Simulation summary

β-arsenic(III) telluride, two-dimensional structure, 3L by HSE06+D3 (remark: doubtful: two programs disagree under rVV10) => thickness between the outermost atoms 26.55 angstrom, average layer-to-layer distance 9.865 angstrom